r2SCAN+rVV10 run on monoclinic Co2Al9(101) grown on rhombohedral Sb(0001) finished: ideal work of separation (W_sep) = 1.19 J m-2, shortest interfacial contact distance = 2.40 angstrom, work function of the film minus that of the substrate = 0.0641 eV
r2SCAN+rVV10 run on tetragonal CuAl2(101) grown on cubic Ca3SnO(100) (remark: this method failed a lab check: work of separation) finished: ideal work of separation (W_sep) = 1.30 J m-2
r2SCAN+rVV10 run on orthorhombic ZrTe5(010) grown on orthorhombic PtGe(011) finished: ideal work of separation (W_sep) = 0.37 J m-2, shortest interfacial contact distance = 2.61 angstrom, work function of the film minus that of the substrate = -0.31 eV
r2SCAN+rVV10 run on cubic NiAl(111) grown on trigonal CaSb2O6(10-11) (remark: this method failed a lab check: work of separation) finished: ideal work of separation (W_sep) = 2.33 J m-2
r2SCAN+rVV10 run on D8m W5Si3(110) grown on cubic CsBr(110) (remark: this method failed a lab check: work of separation) finished: ideal work of separation (W_sep) = 0.60 J m-2
r2SCAN+rVV10 run on CsCl-type TiTc(100) grown on cubic ScPt3(100) finished: ideal work of separation (W_sep) = 4.12 J m-2, shortest interfacial contact distance = 2.50 angstrom, work function of the film minus that of the substrate = -1.16 eV
r2SCAN+rVV10 run on face-centered cubic Pt(110) grown on cubic MgAu(110) finished: ideal work of separation (W_sep) = 3.38 J m-2, shortest interfacial contact distance = 2.52 angstrom, work function of the film minus that of the substrate = 1.25 eV
r2SCAN+rVV10 run on Sr(001) deposited on Ti2N(101) (anti-rutile structure) finished: separation work = 1.57 J m-2, interfacial work of adhesion (bounded above by 2γ of the metal) = 0.837 J m-2, contact angle (CA) = 0 °, separation between the metal and substrate slabs = 1.95 angstrom
r2SCAN+rVV10 run on tetragonal SrO2(001) grown on β-TeO3(01-12) finished: ideal work of separation (W_sep) = 0.777 J m-2, shortest interfacial contact distance = 2.41 angstrom, interface dipole potential step ΔV = -3.06 eV
r2SCAN+rVV10 run on Ccce AuSn4(001) on P4/nmm InBi(001) finished: ideal work of separation (W_sep) = 0.50 J m-2, shortest interfacial contact distance = 2.95 angstrom, work function of the film minus that of the substrate = -0.14 eV
r2SCAN+rVV10 run on tetragonal Na2HgO2(110) grown on tetragonal CuInS2(110) finished: ideal work of separation (W_sep) = 0.680 J m-2, shortest interfacial contact distance = 2.12 angstrom, interface dipole potential step ΔV = -1.96 eV
r2SCAN+rVV10 run on fcc Cu(111) grown on fcc Ni(111) finished: ideal work of separation (W_sep) = 4.25 J m-2, shortest interfacial contact distance = 2.49 angstrom, work function of the film minus that of the substrate = 0.0822 eV
r2SCAN+rVV10 run on P21/m HfSe3(10-1) on P-4m2 AlInAs2(100) [zincblende (110)] finished: ideal work of separation (W_sep) = 0.708 J m-2, shortest interfacial contact distance = 2.32 angstrom, interface dipole potential step ΔV = 1.10 eV
r2SCAN+rVV10 run on Cmce Ba2PdF6(100) on Pm-3m SrTiO3(100) finished: ideal work of separation (W_sep) = 1.48 J m-2, shortest interfacial contact distance = 1.97 angstrom, interface dipole potential step ΔV = -0.287 eV
r2SCAN+rVV10 run on I4/mmm WSi2(110) on P63/mmc AlTi4N3(0001) finished: ideal work of separation (W_sep) = 5.18 J m-2, shortest interfacial contact distance = 2.47 angstrom, work function of the film minus that of the substrate = -0.576 eV
r2SCAN+rVV10 run on hexagonal Hf(10-10) grown on HfO2(001) (Pbca) (remark: this method failed a lab check: work of separation) finished: ideal work of separation (W_sep) = 2.95 J m-2
r2SCAN+rVV10 run on 3C-Ag(111) grown on monoclinic NbTe2(20-1) finished: ideal work of separation (W_sep) = 1.01 J m-2, shortest interfacial contact distance = 2.80 angstrom, work function of the film minus that of the substrate = -0.357 eV
r2SCAN+rVV10 run on orthorhombic KCuO2(010) grown on tetragonal CuAlSe2(101), coincidence cell 2 finished: ideal work of separation (W_sep) = 0.148 J m-2, shortest interfacial contact distance = 3.28 angstrom, interface dipole potential step ΔV = -1.16 eV
r2SCAN+rVV10 run on fcc Cu(100) grown on cubic Ge(100) (remark: this method failed a lab check: work of separation) finished: ideal work of separation (W_sep) = 2.13 J m-2
r2SCAN+rVV10 run on Fm-3m TiN(100) on R-3m AgScO2(01-12) (remark: this method failed a lab check: work of separation) finished: ideal work of separation (W_sep) = 1.09 J m-2
r2SCAN+rVV10 run on tetragonal Sn(110) grown on tetragonal Hf3Si2(110) finished: ideal work of separation (W_sep) = 2.86 J m-2, shortest interfacial contact distance = 2.85 angstrom, work function of the film minus that of the substrate = 0.405 eV
r2SCAN+rVV10 run on Al(111) deposited on ZrSi(111) (FeB structure) finished: separation work = 2.23 J m-2, interfacial work of adhesion (bounded above by 2γ of the metal) = 2.06 J m-2, contact angle (CA) = 0 °, separation between the metal and substrate slabs = 1.49 angstrom
r2SCAN+rVV10 run on rhombohedral MoS2(0001) grown on tetragonal PbTiO3(100) finished: ideal work of separation (W_sep) = 0.52 J m-2, shortest interfacial contact distance = 2.83 angstrom, interface dipole potential step ΔV = -0.24 eV
r2SCAN+rVV10 run on Os(0001) deposited on SnO2(110) (rutile structure) (remark: this method failed a lab check: a work of adhesion's change between two substrates) finished: separation work = 2.06 J m-2, interfacial work of adhesion (bounded above by 2γ of the metal) = 2.06 J m-2, contact angle (CA) = 116 °
r2SCAN+rVV10 run on Pb(001) deposited on HfO2(100) (polar orthorhombic hafnia structure) (remark: this method failed a lab check: a work of adhesion's change between two substrates) finished: separation work = 0.38 J m-2, interfacial work of adhesion (bounded above by 2γ of the metal) = 0.38 J m-2, contact angle (CA) = 101 °
r2SCAN+rVV10 run on monoclinic TaSe3(10-1) grown on cubic CdSe(110), coincidence cell 2 (remark: this method failed a lab check: work of separation) finished: ideal work of separation (W_sep) = 0.202 J m-2
r2SCAN+rVV10 run on rhombohedral SnSb2Te4(0001) grown on monoclinic BiVO4(010) finished: ideal work of separation (W_sep) = 0.324 J m-2, shortest interfacial contact distance = 3.11 angstrom, interface dipole potential step ΔV = -0.592 eV
r2SCAN+rVV10 run on trigonal La2O3(0001) grown on tetragonal La2Pd2O5(100) finished: ideal work of separation (W_sep) = 1.08 J m-2, shortest interfacial contact distance = 2.27 angstrom, interface dipole potential step ΔV = 1.01 eV
r2SCAN+rVV10 run on orthorhombic GeSe(001) grown on trigonal CaMg2As2(0001) finished: ideal work of separation (W_sep) = 0.524 J m-2, shortest interfacial contact distance = 2.56 angstrom, interface dipole potential step ΔV = 0.926 eV
r2SCAN+rVV10 run on orthorhombic SiS2(010) grown on orthorhombic SrBi2Ta2O9(100) finished: ideal work of separation (W_sep) = 0.304 J m-2, shortest interfacial contact distance = 3.10 angstrom, interface dipole potential step ΔV = -0.754 eV
r2SCAN+rVV10 run on Cu(111) deposited on Mo2C(110) (ζ-Fe2N structure) finished: separation work = 3.31 J m-2, interfacial work of adhesion (bounded above by 2γ of the metal) = 3.31 J m-2, contact angle (CA) = 38 °, separation between the metal and substrate slabs = 1.76 angstrom [experiment: Cu on Mo2C: work of adhesion = 2.5 J/m² (1373 K, liquid metal, nonreactive, contact angle)]
r2SCAN+rVV10 run on Fddd Sc2Te3(001) on Ama2 Sr2SnS4(010) finished: ideal work of separation (W_sep) = 0.666 J m-2, shortest interfacial contact distance = 2.51 angstrom, interface dipole potential step ΔV = 0.947 eV